Calculated properties

r²SCAN run on ThFe2Si2 (#139) finished: ħω_p (intraband, unscreened) = 2.57 eV, energy of the lowest plasmon mode = 16.47 eV, solar-weighted absorptance of an optically thick sample = 47 %, luminous transmittance of a 10 nm thick film = 28 %, mean ε2 over 800–2500 nm (interband only, no Drude term) = 33